compound, space group, case, method, E_f [eV]
Pb3S2Se, P4/mmm, "neutral Se vacancy, 24-atom cell, from the pure elements", DFT (r2SCAN), 2.12
Zr7TaC4N4, Pm, "neutral N vacancy (site 3 of 4), 32-atom cell, from the pure elements", DFT (r2SCAN), 2.57